DFT results

We ran DFT (r2SCAN) on TiMn (space group Pm-3m) (remark: the magnetic order is undecided) and found that its magnetic moment is 0.9 μB/formula unit.

We ran DFT-PBEsol on Ce3Tl3Se2STe3 (space group No. 8) (remark: another spin order may be lower) and found that its magnetic moment is 3.0 μB/formula unit.

We ran DFT (r2SCAN) on Nd4NiSi3O13 (space group P63) (remark: 4f moments left out; the magnetic order is undecided) and found that its magnetic moment is 2.00 μB/formula unit.

When MnFePdNi (space group No. 47) is calculated with DFT (LDA), the magnetic moment is 0.00 μB/formula unit.

When CaP4 (space group No. 14) is calculated with DFT (r2SCAN), the magnetic moment is 0.00 μB/formula unit.

We ran r2SCAN+rVV10 on CH3NH3TlGe2Cl6 (space group P1) and found that its magnetic moment is 0.00 μB/formula unit.

When Fe2InSn3 (space group No. 42) is calculated with DFT-PBE, the magnetic moment is 0.00 μB/formula unit.

We ran DFT (r2SCAN) on Ti2NbMo2 (space group No. 139) (remark: the magnetic order is undecided) and found that its magnetic moment is 0.86 μB/formula unit.